DFT results

formula  symmetry  functional  result
Co2FeY2  Immm, No. 71  r2SCAN meta-GGA  volume of the conventional unit cell 180.8 Å³; number of formula units Z 2
TaHf3SiGe  Aem2, No. 39  MS-PBEl  volume of the conventional unit cell (24 atoms) 430.7 Å³
BiSbIn2O6  Pmn2_1, No. 31  DFT (PBEsol)  unit-cell volume 269.5 Å³; number of formula units Z 2
NbGdBa2O6  I4/m, No. 87  r2SCAN meta-GGA  unit-cell volume (Z = 2) 307.4 Å³
PdS2  Pbca, No. 61  PBE+D3(BJ)  volume of the conventional unit cell (Z = 4) 218.7 Å³
B3N2P  I-4m2, No. 119  DFT (PBEsol)  unit cell volume 91.16 Å³; number of formula units Z 2
Pd2TiSc  P4/mmm, No. 123  DFT (PBEsol)  unit cell volume 65.74 Å³; number of atoms in the cell 4
IrCu4Zn  Cmmm  r2SCAN meta-GGA  volume of the conventional unit cell 147.1 Å³; number of formula units Z 2; volume per atom 12.26 Å³
TiNa2TeO6  R3, No. 146  MACE-MPA-0 (machine-learned potential)  volume of the conventional unit cell (hexagonal axes, 30 atoms) 387.1 Å³; volume per atom 12.90 Å³
AlAuTa2  Cmm2, No. 35  optB88-vdW  unit cell volume 138.4 Å³; number of atoms in the cell 8; volume per atom 17.30 Å³
Ba2Ag5Ga5  Amm2  r2SCAN meta-GGA  cell volume 528.7 Å³; number of formula units Z 2
ZnCdMgS3  C222_1, No. 20  DFT-LDA  unit cell volume (24 atoms) 512.1 Å³
c-BAs  -  DFT-LDA  unit cell volume 107.0 Å³; number of formula units Z 4; volume per atom 13.37 Å³
Mg2AgBO4  I-42m, No. 121  PET-OMat-S (machine-learned potential)  volume of the unit cell (Z = 2) 173.0 Å³
H3PO4  Cm, No. 8  DFT-LDA  conventional cell volume (16 atoms) 124.9 Å³
CoGeNS2  P4/mmm  r²SCAN+rVV10  cell volume V 206.9 Å³; number of atoms in the cell 10
TlPt3  Pm-3m, No. 221  DFT-LDA  unit cell volume 64.41 Å³; number of formula units Z 1
ZnC2  P-3m1, No. 164  DFT-LDA  cell volume V 96.57 Å³; number of formula units Z 3
AgAu3  I4/mmm, No. 139  r2SCAN meta-GGA  volume of the conventional unit cell (Z = 2) 139.7 Å³
alpha-SnO  P4/nmm, No. 129  revPBE+D3  unit cell volume 68.68 Å³; number of formula units Z 2
Ca8N5  C2/m  r2SCAN meta-GGA  unit cell volume 536.1 Å³; number of atoms in the cell 26
Ga4Co2Nd  Cmcm, No. 63  DFT (PBE)  conventional cell volume 479.1 Å³; number of atoms in the cell 28; volume per atom 17.11 Å³
Ba4H4At3Cl  I4mm, No. 107  DFT (PBEsol)  unit cell volume 673.5 Å³; number of atoms in the cell 24; volume per atom 28.06 Å³
ScMoN  P4/nmm  r2SCAN meta-GGA  volume of the unit cell 78.84 Å³; number of formula units Z 2